AgCu2VSe4 (silver copper vanadium selenide) (P-42m) by r²SCAN → unit cell volume 193.0 Å³, number of formula units Z 1
Ca2TiCrO6 (P4/mmm) by SevenNet-0 (machine-learned potential) → unit cell volume (Z = 1) 114.1 Å³
In3GaTe4 (indium gallium telluride) (I422) by GGA-PBEsol → unit cell volume (16 atoms) 471.4 Å³
CsKO2Cl (Cm) by SOGGA → unit cell volume 264.8 Å³, number of formula units Z 2
Li2LaLuTe4 (lithium lanthanum lutetium telluride) (P2/m) by PET-MAD-S 1.6 (machine-learned potential) → unit cell volume 235.1 Å³, number of formula units Z 1
Sr2LaTaO6 (strontium lanthanum tantalum oxide) (C2/m) by HSE06 → unit cell volume (Z = 2) 302.8 Å³
CdNb15N16 (cadmium niobium nitride) (Fmm2) by r²SCAN → unit cell volume (128 atoms) 1380 Å³, volume per atom 10.78 Å³
trigonal Se (P3221) by PBE+D2 → unit cell volume 79.84 Å³, number of atoms in the cell 3
Li2Mn3SeO8 (R-3m) by PBE+U → unit cell volume (hexagonal axes) 472.1 Å³, number of atoms in the cell 42
LuAP (LuAlO3) (P63/mmc) by r²SCAN → unit cell volume 112.9 Å³, number of formula units Z 2, volume per atom 11.29 Å³
MgAl2TiO6 (magnesium aluminum titanium oxide) (R-3) by r2SCAN+rVV10 → unit cell volume (hexagonal axes, Z = 24) 2230 Å³
Rb4AuI2Cl (P-1) by GGA-PBEsol → unit cell volume (16 atoms) 695.3 Å³
BiSbSeTe2 (R3m) by PET-MAD-S 1.6+D3(BJ) (machine-learned potential) → unit cell volume (hexagonal axes) 476.1 Å³, number of atoms in the cell 15
intermetallic AuIn (Cm) by GGA-PBEsol → unit cell volume 248.6 Å³, number of atoms in the cell 12
KCoIrS3 (potassium cobalt iridium sulfide) (P21/m) by r²SCAN → unit cell volume (Z = 2) 243.2 Å³, volume per atom 20.27 Å³
Ba2GaNbO6 (Fm-3m) by MACE-MPA-0 (machine-learned potential) → unit cell volume 544.2 Å³, number of atoms in the cell 40
intermetallic VAu3 (P4/mmm) by GGA-PBEsol (remark: not the ground state; doubtful) → unit cell volume (Z = 1) 63.88 Å³, volume per atom 15.97 Å³
Ba2Sn2S5O (I4/mmm) by AM05 → unit cell volume 476.1 Å³, number of atoms in the cell 20, volume per atom 23.80 Å³
NiMo5Ir2 (P-4m2) by SevenNet-l3i5 (machine-learned potential) → unit cell volume 120.9 Å³, number of atoms in the cell 8
monoclinic nickel diphosphide (C2/c) by r²SCAN → unit cell volume (12 atoms) 175.6 Å³
In3Al3Sb5P (Cm) by PET-OMat-S+D3(BJ) (machine-learned potential) → unit cell volume (Z = 2) 725.5 Å³
In2AlSb3 (indium aluminum antimonide) (Cm) by LDA → unit cell volume 764.3 Å³, number of formula units Z 4, volume per atom 31.85 Å³
YFeSi (yttrium iron silicide) (P4/nmm) by revTPSS → unit cell volume (6 atoms) 103.5 Å³
AsSeBr (P21/m) by PET-MAD-S 1.6+D3(BJ) (machine-learned potential) → unit cell volume 160.1 Å³, number of atoms in the cell 6